Calculated properties

B6 Ba6 Hf1 O18 Sr1 [R$\bar{3}$] | r2SCAN | total magnetic moment per formula unit 0.00 μB